According to r²SCAN, PtIr2O6 (space group P42/mnm) has a unit cell volume (18 atoms) of 193.1 Å³.
At the r²SCAN level, NaMg3(HPO4)2(PO4) (space group C2/c) shows a unit cell volume of 843.4 Å³ and a number of formula units Z of 4.
According to PET-OMat-S (machine-learned potential), hafnium zirconium rhodium arsenide (HfZrRh2As2) (space group P-4m2) has a unit cell volume of 113.0 Å³ and a number of formula units Z of 1.
At the r²SCAN level, SrScS2Cl (space group C2/m) shows a unit cell volume (Z = 4) of 527.3 Å³ and a volume per atom of 26.36 Å³.
At the MACE-MPA-0 (machine-learned potential) level, barium lanthanum tantalum oxide (Ba2LaTaO6) (space group R-3) shows a conventional cell volume (hexagonal axes) of 498.5 Å³ and a number of atoms in the cell of 30.
According to SG4, ordered Mg0.5Hg0.5Te (space group C2/m) has a cell volume V (8 atoms) of 222.8 Å³.
According to r²SCAN, La5Sc (space group Cmmm) has a volume of the conventional unit cell (Z = 2) of 427.1 Å³.
According to PBEsol, ordered Ta0.5Nb0.5C (space group P-3m1) has a unit cell volume of 46.28 Å³, a number of atoms in the cell of 4 and a volume per atom of 11.57 Å³.